compound, space group, functional, plasma frequency ω_p [eV], Fermi-surface rms average of v_F [×10⁵ m/s], bulk resistivity × electron mean free path [×10⁻¹⁶ Ω m²], "ħω_p,min [eV]", "ω_p,max [eV]", ρλ product along the best axis [×10⁻¹⁶ Ω m²]
IrPdAl2, P4/mmm, DFT (r2SCAN), 6.66, 8.89, 10.3, 5.28, 7.25, 8.71
Ti3Fe4Ge2Si2, Immm, DFT (r2SCAN), 2.14, 2.72, 31.4, 1.27, 2.58, 24.1
NiRhSi, P4/nmm, DFT (r2SCAN), 3.79, 3.19, 11.5, 3.71, 3.83, 11.5
KMnZrSe3, Cmcm, r2SCAN+rVV10, 1.97, 3.71, 49.8, 0.24, 2.70, 27.7
SrYNi2P2, P-3m1, DFT (r2SCAN), 3.74, 5.80, 21.1, 0.79, 4.55, 14.4
CaPd3B, P21/m, DFT (r2SCAN), 3.74, 6.02, 22.7, 2.93, 4.18, 19.1
Ag3ReBr2Cl6, C2/m, r2SCAN+rVV10, 1.32, 2.23, 69.0, 0.64, 1.79, 41.9
Mg14AgSn, P4/mmm, DFT (r2SCAN), 5.99, 8.84, 12.7, 5.95, 6.08, 12.5
YCo3Cu2, P6/mmm, DFT (r2SCAN), 3.28, 3.65, 18.1, 3.25, 3.29, 15.6
Ni15Cu4Ge, P4/mmm, DFT (r2SCAN), 4.01, 3.05, 11.7, 3.61, 4.19, 10.4
V5W3, Cmmm, DFT (r2SCAN), 6.81, 4.87, 5.61, 6.67, 6.88, 5.27
Ca3Mg7Cu4, C2/m, DFT (r2SCAN), 4.62, 6.07, 15.2, 3.73, 5.50, 11.3
Sc3CuAl3, Imm2, DFT (r2SCAN), 3.59, 3.77, 15.5, 2.46, 4.84, 9.29
ScZr3Pd4, I4/mmm, DFT (r2SCAN), 4.99, 4.62, 9.66, 4.22, 5.33, 8.40
EuAu2(SO4)4, C2/m, DFT (r2SCAN), 0.58, 0.73, 118, 0.12, 0.79, 66.3
PrPd2Ge, Pnma, DFT (r2SCAN), 2.30, 3.16, 31.2, 1.74, 2.57, 25.0